Computed values

At the PBE level, PtInGa intermetallic (F4̄3m) shows a conventional cell volume (Z = 4) of 245.1 Å³.
According to SevenNet-0 (machine-learned potential), ScTaO4 (I41/a) has a conventional cell volume (24 atoms) of 271.0 Å³ and a volume per atom of 11.29 Å³.
According to PBEsol, Hf6GeAs2 (P-62m) has a conventional cell volume (Z = 1) of 168.7 Å³.
According to PBE, ScAlO₃ (scandium aluminum oxide) (C2/m) has a conventional cell volume of 230.5 Å³, a number of atoms in the cell of 20 and a volume per atom of 11.52 Å³.
According to r²SCAN, Sr₁₁P₆O₂ (P4̄m2) has a conventional cell volume of 534.1 Å³, a number of formula units Z of 1 and a volume per atom of 28.11 Å³.
At the PBEsol level, GaAlO3 (R3c) shows a conventional cell volume (hexagonal axes) of 278.4 Å³ and a number of formula units Z of 6.
At the PET-OMat-S (machine-learned potential) level, SrFeNO₂ (P4/mmm) shows a conventional cell volume of 61.26 Å³, a number of formula units Z of 1 and a volume per atom of 12.25 Å³.
According to PET-OMat-S (machine-learned potential), ScIn₂Ga₃N₆ (scandium indium gallium nitride) (Cm) has a conventional cell volume of 327.0 Å³ and a number of atoms in the cell of 24.
According to PBEsol, GaPS₂Se₂ (C2) has a conventional cell volume (12 atoms) of 285.3 Å³.
At the r²SCAN level, KRh2B2 (I4/mmm) shows a conventional cell volume (10 atoms) of 179.3 Å³.
At the SevenNet-0 (machine-learned potential) level, LiAuH₂ (lithium gold hydride) (R3̄m) shows a conventional cell volume (hexagonal axes) of 120.8 Å³ and a number of atoms in the cell of 12.
At the PBE level, TiFeCo₂Al₂ intermetallic (P3̄m1) shows a conventional cell volume of 72.24 Å³ and a number of atoms in the cell of 6.